Calculated properties

rhombohedral HfTiN2 (R-3m, No. 166)
functional: r²SCAN+DMFT at 600 K with no U on the anions
ratio of DMFT to DFT optical spectral weight up to 0.5 eV: 99 %
light transmittance τv (10 nm film, DMFT): 60 %
DMFT-calculated solar-weighted absorptance of the optically smooth metal: 23 %
DMFT absorption coefficient at 633 nm: 64.8 per μm
R(633 nm) from DMFT: 81 %
computed paramagnetic-state gap in the dynamical mean-field theory calculation of optical properties: 0.0 eV